Computed values

At the r2SCAN level, NiPd11Tl4H3 (space group Pmmm) shows a decomposition energy (negative if stable) of 37 meV atom⁻¹ and a Fermi-level density of states of 0.19 per eV per atom.
At the r2SCAN level, AuNaF2 (space group R-3m, rhombohedral) shows a decomposition energy (negative if stable) of 51 meV atom⁻¹.
According to r2SCAN, MgMo9Zn7Al18Ge (space group P1) has a decomposition energy (negative if stable) of 38 meV atom⁻¹ and a Fermi-level density of states of 0.15 per eV per atom.
At the r²SCAN+U level, InMnZn2CuO5 (space group R3m, rhombohedral) shows a decomposition energy (negative if stable) of 39 meV atom⁻¹.
According to r2SCAN, SnGe (space group F-43m, cubic) (remark: with spin-orbit coupling) has a decomposition energy (negative if stable) of 31 meV atom⁻¹.
According to r²SCAN+rVV10, SrBa2KPOTe (space group Imm2, orthorhombic) has a decomposition energy (negative if stable) of 63 meV atom⁻¹.
According to r2SCAN, PtCo3 (space group P21/m, monoclinic) has a decomposition energy (negative if stable) of 97 meV atom⁻¹ and a Fermi-level density of states of 0.81 per eV per atom.